{"formula": "orthorhombic TlMo2O2Cl7", "sg": "Pmmn", "xc": "r2SCAN+U+rVV10", "largest magnetic moment from the spin density integrated over an atomic sphere [μB]": 0.40, "ΔE (lowest non-altermagnetic order minus lowest altermagnetic order) [meV per magnetic atom]": -5.1}
{"formula": "orthorhombic NaTiF4", "sg": "Pbcn", "xc": "r2SCAN+U", "largest magnetic moment from the spin density integrated over an atomic sphere [μB]": 0.69, "ΔE (lowest non-altermagnetic order minus lowest altermagnetic order) [meV per magnetic atom]": 0.0}
{"formula": "tetragonal NiOBr", "sg": "P4/nmm", "xc": "r2SCAN+U+rVV10", "largest magnetic moment from the spin density integrated over an atomic sphere [μB]": 1.60}
{"formula": "monoclinic CsRbCoCl4", "sg": "P2_1/m", "xc": "r2SCAN+U+rVV10", "largest magnetic moment from the spin density integrated over an atomic sphere [μB]": 2.56}